| crystal | functional | theoretical bandgap [eV] | experiment |
|---|---|---|---|
| rhombohedral perovskite lanthanum chromite | r²SCAN+U | 2.96 | LaCrO3 (orthorhombic, Pnma): optical gap = 3.4 eV (optical measurement) |